[PET-OMat-S (machine-learned potential)] Y3Au2Ga [P4/mmm] (remark: without LO-TO splitting): highest-frequency Γ mode without LO–TO splitting = 153 1/cm
[r²SCAN+rVV10] C11H7AuIN [P-1]: ΔE_hull = 262 meV atom⁻¹, atomization energy per atom = 5.22 eV/atom, mass density = 3.00 g/cm^3, formation energy with SOC = 0.076 eV/atom
[PBEsol+D3] AgZnTe2 [I-42d], (110) facet, 4.4 Å film (remark: doubtful: it includes the strain energy of another functional's geometry): surface formation energy = 0.54 J m-2
[HSE06] Li6Hf2Zr5TiNi8In6Pb2 [R3m]: magnetic moment per atom = 0.00 μB/atom